DFT results

P42/mnm TiO2(110)/P63/mmc MoTe2(0001) junction, coincidence cell 2 | r2SCAN+rVV10 with HSE06 band edges | VBM of the film relative to the substrate -2.58 eV | CBM of the film relative to the substrate -0.415 eV
Pnma Sr3SiO(100) on Fd-3m Ge(110) | r2SCAN+rVV10 with HSE06 band edges | VBM of the film relative to the substrate 0.0712 eV | CBM of the film relative to the substrate 0.0834 eV
I4/mmm Ca4P2O(001)/I4/mmm Sr4P2O(001) junction | r2SCAN+rVV10 with HSE06 band edges | VBM of the film relative to the substrate 0.397 eV | CBM of the film relative to the substrate 0.528 eV
F-43m ZnSe(110) on C2/m As2Te3(201) | r2SCAN+rVV10 with HSE06 band edges | VBM of the film relative to the substrate -0.85 eV | CBM of the film relative to the substrate 0.82 eV
Cmc21 SrBi2Ta2O9(100)/P-4m2 AlGaAs2(001) [zincblende (100)] junction | r2SCAN+rVV10 with HSE06 band edges | VBM of the film relative to the substrate -2.84 eV | CBM of the film relative to the substrate -0.851 eV
P-4m2 InGaAs2(112) [zincblende (110)] on Pbam Bi2Al4O9(100) | r2SCAN+rVV10 with HSE06 band edges | VBM of the film relative to the substrate 2.59 eV | CBM of the film relative to the substrate -0.710 eV
P42/mnm MgF2(101)/P42/mnm GeO2(100) junction | r2SCAN+rVV10 with HSE06 band edges | VBM of the film relative to the substrate -2.79 eV | CBM of the film relative to the substrate 3.09 eV
F-43m InP(110)/I-42d CuAlTe2(110) junction | r2SCAN+rVV10 | VBM of the film relative to the substrate -0.69 eV
P-3m1 HfS2(0001)/F-43m CdSe(110) junction | r2SCAN+rVV10 with HSE06 band edges | VBM of the film relative to the substrate -0.48 eV | CBM of the film relative to the substrate -0.03 eV
Ia-3 Gd2O3(110)/Fm-3m Cs2TeCl6(110) junction | r2SCAN+rVV10 with HSE06 band edges (remark: 4f levels left out) | VBM of the film relative to the substrate 0.353 eV | CBM of the film relative to the substrate 2.56 eV
P63mc InN(10-10) on I-42m Ag2ZnSnS4(001) | r2SCAN+rVV10 with HSE06 band edges | VBM of the film relative to the substrate -0.202 eV | CBM of the film relative to the substrate -0.842 eV
Fdd2 PdF4(110)/P63/mmc InGaO3(0001) junction | r2SCAN+rVV10 with HSE06 band edges | VBM of the film relative to the substrate -1.01 eV | CBM of the film relative to the substrate -1.36 eV
I-42m Zr3GeO8(001)/Fm-3m MgS(100) junction | r2SCAN+rVV10 with HSE06 band edges | VBM of the film relative to the substrate -2.08 eV | CBM of the film relative to the substrate -0.195 eV
R-3m AgScO2(01-12)/P63mc BeO(11-20) junction | r2SCAN+rVV10 with HSE06 band edges | VBM of the film relative to the substrate 1.56 eV | CBM of the film relative to the substrate -4.51 eV
P42/mnm MgF2(100)/Pnnm InS(010) junction | r2SCAN+rVV10 with HSE06 band edges | VBM of the film relative to the substrate -4.92 eV | CBM of the film relative to the substrate 2.83 eV
I-42d CuAlTe2(110) on F-43m CdSe(110) | r2SCAN+rVV10 with HSE06 band edges | VBM of the film relative to the substrate 0.88 eV
P21/m Zn3Mo2O9(001)/I41/a BaWO4(112) junction | r2SCAN+rVV10 with HSE06 band edges | VBM of the film relative to the substrate 1.40 eV | CBM of the film relative to the substrate -0.414 eV
F-43m AgI(110) on P21/c Ag2SiS3(001), fit 2 | r2SCAN+rVV10 with HSE06 band edges | VBM of the film relative to the substrate 0.261 eV | CBM of the film relative to the substrate 0.0291 eV
P42/mnm MgF2(100)/Pa-3 SrN2O6(110) junction | r2SCAN+rVV10 with HSE06 band edges | VBM of the film relative to the substrate -1.68 eV | CBM of the film relative to the substrate 2.17 eV
C2/c SrSiO3(100)/Fm-3m TbN(100) junction, coincidence cell 2 | r2SCAN+rVV10 with HSE06 band edges (remark: 4f levels left out) | VBM of the film relative to the substrate -4.09 eV | CBM of the film relative to the substrate 1.64 eV
Fm-3m Rb2Te(111)/I-42d CuGaS2(101) junction | r2SCAN+rVV10 with HSE06 band edges | VBM of the film relative to the substrate 1.08 eV | CBM of the film relative to the substrate 1.42 eV
P63/mmc MoSe2(0001) on I41/amd ScPO4(100) | r2SCAN+rVV10 with HSE06 band edges | VBM of the film relative to the substrate 3.59 eV | CBM of the film relative to the substrate -1.72 eV
F-43m AlAs(110)/Fd-3m Ge(110) junction, coincidence cell 2 | r2SCAN+rVV10 (remark: this method missed its lab check) | VBM of the film relative to the substrate -1.12 eV | CBM of the film relative to the substrate 0.19 eV; vs measured: the interface of Ge with AlAs: valence band offset 0.93 eV (Ge's edge is the higher, 300 K), conduction band offset 0.67 eV (AlAs's edge is the higher, average over several interfaces, amorphous or crystalline Ge, photoemission)
P-3m1 Ge2Sb2Te5(0001)/R3m MoS2(0001) junction | r2SCAN+rVV10 with HSE06 band edges | VBM of the film relative to the substrate 0.919 eV | CBM of the film relative to the substrate -0.159 eV
P63/mmc BN(0001)/I4/mmm Ca2ZnN2(001) junction, coincidence cell 2 | r2SCAN+rVV10 with HSE06 band edges | VBM of the film relative to the substrate -4.01 eV | CBM of the film relative to the substrate -0.0944 eV
P42/mnm TiO2(101) on C2/c CaAl4O7(100) | r2SCAN+rVV10 with HSE06 band edges | VBM of the film relative to the substrate 0.429 eV | CBM of the film relative to the substrate -2.08 eV
F-43m CdSe(111)A on R-3m Bi2Se3(0001) | r2SCAN+rVV10 with HSE06 band edges | VBM of the film relative to the substrate 0.559 eV | CBM of the film relative to the substrate 1.73 eV
Pm-3m KMgF3(100) on Pm-3m SrZrO3(100) | r2SCAN+rVV10 with HSE06 band edges | VBM of the film relative to the substrate -3.73 eV | CBM of the film relative to the substrate 1.22 eV
Fm-3m SrF2(110)/P212121 As2O5(100) junction | r2SCAN+rVV10 with HSE06 band edges | VBM of the film relative to the substrate -0.38 eV | CBM of the film relative to the substrate 4.90 eV
I4/mmm K2HgO2(110)/P-3m1 La2O2Se(0001) junction | r2SCAN+rVV10 with HSE06 band edges | VBM of the film relative to the substrate -1.51 eV | CBM of the film relative to the substrate -1.48 eV
Ibam Ba2ZnAs2(110)/R-3m RbLaO2(0001) junction | r2SCAN+rVV10 with HSE06 band edges | VBM of the film relative to the substrate 2.61 eV | CBM of the film relative to the substrate -1.02 eV
Pmc21 ScAlN2(100) [wurtzite (11-20)]/P-4m2 InGaSb2(100) [zincblende (110)] junction | r2SCAN+rVV10 with HSE06 band edges | VBM of the film relative to the substrate -2.44 eV | CBM of the film relative to the substrate 1.66 eV